First-principles data

When monoclinic Nd₃Ni₂TaO₉ [P2₁/c] is calculated with r²SCAN+U, the energy of formation is -3.01 eV per atom.

When rhombohedral La₂NF [R-3m] is calculated with r2SCAN, the volume is 18.3 Å³ per atom.

We ran HSE06 on a film with its surfaces parallel to the (101) planes of Cu₂Al₅ (t ≈ 8 Å, outermost Cu atoms replaced with Co) (remark: doubtful) and found that its density of states within about 0.2 eV of the Fermi level is 0.276 states/eV per atom and its largest spin moment on one atom is 1.759 μB.

We ran Eliashberg theory (on r²SCAN's linear response, with PBEsol's spin-orbit correction) on hexagonal BaPd₃Au₂ [P6/mmm] and found that its Sommerfeld coefficient γ in r2SCAN, with any correction for spin-orbit coupling is 7.68 mJ/(mol K²), its superconducting temperature by anisotropic Eliashberg theory in r2SCAN, with any correction for spin-orbit coupling is 0.0 K, its electron-phonon coupling λ in r2SCAN, with any correction for spin-orbit coupling is 0.24, its superconducting temperature by isotropic Eliashberg theory in r2SCAN, with any correction for spin-orbit coupling is 0.0 K, its product of λ and the phonons' mean square energy is 23.5 meV² and its logarithmic mean energy of the phonons that couple in r2SCAN, with any correction for spin-orbit coupling is 8.1 meV.

We ran r2SCAN on La5Al2Sn5 [C2/m] and found that its resistivity times mean free path along worst axis is 43.1 ×10⁻¹⁶ Ω m².

When tetragonal Li₄OBr₂ [I4/mmm] (biaxial ε∥ = +2%, (110) plane) is calculated with r²SCAN-L, the mean electron mass is 0.46 electron masses.

When CuAlBPN4 [I-4] is calculated with r2SCAN, the volume is 8.6 Å³ per atom.

We ran r2SCAN on monoclinic AuCrS₄ [P2/m] (remark: without LO-TO splitting) and found that its top optical phonon is 458 cm⁻¹.